crystal  space group  method  remark  result
Na2NpSbTe4  P2/m  r²SCAN+rVV10  -  electrons per atom (filled shells, Np 6d) 2.0; electrons per atom (filled shells, Np 5f) 4.2; band centre from the valence band top (filled shells, Np 5f) -0.62 eV; electrons per atom (filled shells, Sb 5s) 2.0; band centre from the valence band top (filled shells, Sb 5s) -8.87 eV; electrons per atom (filled shells, Sb 5p) 2.6
54SnO2-23ZnO-14ZrO2-9WO3 glass (mol%)  -  r²SCAN+rVV10  a learned potential made the glass  density 6.26 g/cm³